DFT results

hexagonal TbPtSn (P-62m) was studied in PBE, where its volume of the unit cell equals 199.1 Å³ and its number of atoms in the cell equals 9. orthorhombic Hf2ZrNbN4 (Cmmm) was studied in r2SCAN, where its volume of the unit cell (Z = 2) equals 183.8 Å³ and its volume per atom equals 11.49 Å³. rhombohedral Y6WSe12 (R-3) was studied in PET-OMAD-S (machine-learned potential), where its volume of the unit cell (hexagonal axes) equals 1450 Å³, its number of formula units Z equals 3 and its volume per atom equals 25.43 Å³. Within HISS, monoclinic Sr2Ca2Zn2Bi3As (Cm) is found to have a volume of the unit cell (20 atoms) of 595.0 Å³ and a volume per atom of 29.75 Å³. tetragonal LaSi2NbO8 (I-4m2) was studied in PBEsol, where its volume of the unit cell (24 atoms) equals 283.0 Å³. Within r2SCAN, monoclinic Li2ZnO2 (Pm) is found to have a volume of the unit cell of 115.4 Å³ and a number of formula units Z of 2. rhombohedral Ti2MoCo6Ni3 (R3m) was studied in PBEsol, where its volume of the unit cell (hexagonal axes, 36 atoms) equals 400.1 Å³. Within HSE03, cubic Mo6ZnSi (Pm-3) is found to have a volume of the unit cell of 116.5 Å³ and a number of formula units Z of 1. Sc3RuPt2 (P-3m1) was studied in PBEsol, where its volume of the unit cell (Z = 1) equals 100.5 Å³. tetragonal MnFePt6 (P4/mmm) was studied in SevenNet-l3i5 (machine-learned potential), where its volume of the unit cell (Z = 1) equals 119.3 Å³ and its volume per atom equals 14.91 Å³. monoclinic CuAlSeTe (Cc) was studied in LDA, where its volume of the unit cell equals 372.0 Å³ and its number of atoms in the cell equals 16. tetragonal Ta5VSi4 (P4/m) was studied in r2SCAN, where its volume of the unit cell (Z = 1) equals 152.5 Å³. Within r2SCAN, tetragonal Ba2ZnN2 (I4/mmm) is found to have a volume of the unit cell (Z = 2) of 225.0 Å³ and a volume per atom of 22.50 Å³. Within PET-MAD-S 1.6 (machine-learned potential), RuOs2Pd4 (C2/m) is found to have a volume of the unit cell (14 atoms) of 201.0 Å³. AlB2-type CaSi2 was studied in LAK, where its volume of the unit cell equals 60.55 Å³, its number of formula units Z equals 1 and its volume per atom equals 20.18 Å³. Within LDA, rhombohedral In2Al5P3As4 (R3m) is found to have a volume of the unit cell (hexagonal axes) of 953.5 Å³ and a number of formula units Z of 3. monoclinic CdSiGeO5 (C2/c) was studied in HSE06, where its volume of the unit cell equals 339.6 Å³ and its number of formula units Z equals 4. Within r2SCAN, tetragonal Nb5Te4 (I4/m) is found to have a volume of the unit cell (Z = 2) of 399.4 Å³. Within PBEsol, rhombohedral InGaAsSb (R3m) is found to have a volume of the unit cell (hexagonal axes, 12 atoms) of 341.3 Å³. Within PBEsol, tetragonal ZrSe2 (I-42d) is found to have a volume of the unit cell (Z = 4) of 375.9 Å³. Within r²SCAN+rVV10, monoclinic Li2MoO3(TeO3) (P2_1/c) is found to have a volume of the unit cell of 478.0 Å³, a number of formula units Z of 4 and a volume per atom of 11.95 Å³. orthorhombic KPdZrF7 (Pnna) was studied in r2SCAN, where its volume of the unit cell equals 577.2 Å³, its number of formula units Z equals 4 and its volume per atom equals 14.43 Å³. Within PBEsol, tetragonal SrCa3S4 (P4/mmm) is found to have a volume of the unit cell of 188.5 Å³ and a number of formula units Z of 1. Within rev-vdW-DF2, 2H-WTe2 (P6_3/mmc) is found to have a volume of the unit cell (Z = 2) of 152.8 Å³ and a volume per atom of 25.47 Å³.